At the r²SCAN + SOC level, half-Heusler GdNiBi shows an orbital moments (spins along [1 −1 1], Ni) of 0.010 μB and an orbital moments (spins along [110], Ni) of 0.004 μB. At the r²SCAN + SOC level, CoRhSb2 (space group Pmma) shows an orbital moments (spins along c, Co) of 0.077 μB and an orbital moments (spins along b, Co) of 0.070 μB. At the r²SCAN + SOC level, Co2RhPd (space group P4/mmm) shows an orbital moments (spins along c, Co) of 0.084 μB and an orbital moments (spins along a, Co) of 0.082 μB. According to r²SCAN + SOC, MnFeCo2P2 (space group Pmc21) has an orbital moments (spins along b, Fe) of 0.005 μB. At the r²SCAN + SOC level, VCo2Zn (space group P4/mmm) shows an orbital moments (spins along b, Co) of 0.042 μB. According to r²SCAN + SOC, Tl2SrCrCl6 (space group P-1) has an orbital moments (spins along [0.41 0.43 1], Cr) of -0.031 μB. At the r²SCAN + SOC level, ScNi2Ir (space group P4/mmm) shows an orbital moments (spins along c, Ni) of 0.034 μB. According to r²SCAN + SOC, V6GaGe (space group Pm-3) has an orbital moments (spins along b, V) of -0.011 μB and an orbital moments (spins along c, V) of -0.011 μB. At the r²SCAN + SOC level, ScTiIrO6 (space group P-31c) shows an orbital moments (spins along c, Ti) of 0.013 μB, an orbital moments (spins along c, Ir) of 0.214 μB, an orbital moments (spins along [1 −1 0], Ti) of 0.024 μB and an orbital moments (spins along [1 −1 0], Ir) of 0.229 μB. According to r²SCAN + SOC, FeIr (space group R-3m) has an orbital moments (spins along c, Fe) of 0.088 μB. According to r²SCAN + SOC, Fe2CoGe (space group P4/mmm) has an orbital moments (spins along c, Co) of 0.074 μB and an orbital moments (spins along a, Co) of 0.071 μB. At the r²SCAN + SOC level, SrCrIrP2 (space group I-4m2) shows an orbital moments (spins along a, Cr) of 0.041 μB and an orbital moments (spins along a, P) of 0.005 μB.